| crystal | symmetry | method | remark | total spin moment [μB per formula unit] |
|---|---|---|---|---|
| orthorhombic SnHfO4 | #18 | r2SCAN+rVV10 | - | 0.00 |
| V3Sn2O9 | Cc | r2SCAN | another spin order may be lower | 0.99 |
| rhombohedral W3Nb5 | #160 | r2SCAN | - | 0.00 |
| cubic GaLiKCsF6 | #216 | PBEsol | - | 0.00 |
| Sr2MnZn2Sb2O2 | I4/mmm | r2SCAN | - | 0.00 |
| orthorhombic Mg5Se4S | #71 | r2SCAN+rVV10 | - | 0.00 |
| hexagonal Al3Ta4 | #191 | r2SCAN | - | 0.00 |
| cubic MnCs2Br6 | #225 | r2SCAN+U+rVV10 | - | 0.00 |
| CrPb | P21 | r2SCAN | - | 0.00 |
| YRu4Ge2 | P42/mnm | r2SCAN | the magnetic order is undecided | 0.33 |
| monoclinic FeK4Te3 | #9 | r2SCAN | the magnetic order is undecided | 0.8 |
| TaNbCo4Al2 | P4/mmm | WC | another spin order may be lower | 3.71 |
| rhombohedral RuK2Cl3Br3 | #160 | PBEsol | another spin order may be lower | 2.00 |
| rhombohedral OsCsF6 | #148 | r2SCAN | - | 0.00 |
| orthorhombic Fe4RbKAs4 | #65 | PBE | another spin order may be lower | 3.26 |
| rhombohedral AgBa3SbO6 | #167 | r2SCAN | - | 0.00 |